Simulation summary

Compound  Space group  Functional  Result
CuAlF5  Immm  PBEsol  cell volume V (Z = 2) 160.1 Å³
Ga3Pb5  Pmmm, orthorhombic  PBEsol  cell volume V 207.3 Å³; number of atoms in the cell 8
CaIn2Te4  I422, tetragonal  r²SCAN  cell volume V (Z = 2) 485.3 Å³
Ca6HI2N3  P-3m1, trigonal  r²SCAN  cell volume V 245.5 Å³; number of formula units Z 1
Rh2Si2Y  I4/mmm, tetragonal  PBEsol  cell volume V 159.7 Å³; number of atoms in the cell 10
Hf2O8TiV  C222, orthorhombic  CHGNet 0.3.0 (machine-learned potential)  cell volume V 310.3 Å³; number of atoms in the cell 24
B2 AuYb  -  r²SCAN  cell volume V (Z = 1) 45.18 Å³
B2RuTi2  P4/mbm, tetragonal  PBEsol  cell volume V 106.8 Å³; number of formula units Z 2
BiBr6K2Li  R3, rhombohedral  PBEsol  cell volume V (hexagonal axes) 962.0 Å³; number of formula units Z 3
CsCl-type cobalt monosilicide  -  r²SCAN  cell volume V 21.10 Å³; number of atoms in the cell 2; volume per atom 10.55 Å³
La3Ru8B6  Fmmm  r²SCAN  cell volume V (Z = 4) 955.2 Å³
BaO8PdV2  P-3, trigonal  PET-MAD-S 1.6 (machine-learned potential)  cell volume V (Z = 1) 171.5 Å³
zincblende aluminum phosphide  -  RPBE  cell volume V 170.7 Å³; number of formula units Z 4
orthorhombic cesium lead bromide  -  r²SCAN  cell volume V (20 atoms) 769.5 Å³
CEu2In  P4/mmm, tetragonal  r²SCAN  cell volume V 215.4 Å³; number of formula units Z 2
SnGe4C  P3m1  SCAN  cell volume V (6 atoms) 127.3 Å³; volume per atom 21.21 Å³